We ran r2SCAN on CaCu3Se3 (space group #148) and found that its principal EFG component V_zz at the Ca site is -0.36 ×10²¹ V/m², its asymmetry parameter η of the Ca EFG tensor is 0.00, its magnitude of the Ca quadrupole coupling constant is 0.358 MHz, its highest pure quadrupole resonance frequency of calcium is 0.077 MHz, its principal EFG component V_zz at the Cu site is 0.80 ×10²¹ V/m² and its asymmetry parameter η of the Cu EFG tensor is 0.90.
When SrIrGa (space group #129) is calculated with r2SCAN, the principal EFG component V_zz at the Sr site is -2.79 ×10²¹ V/m², the asymmetry parameter η of the Sr EFG tensor is 0.00, the magnitude of the Sr quadrupole coupling constant is 20.6 MHz, the highest pure quadrupole resonance frequency of strontium is 3.43 MHz, the principal EFG component V_zz at the Ga site is 0.56 ×10²¹ V/m² and the asymmetry parameter η of the Ga EFG tensor is 0.00.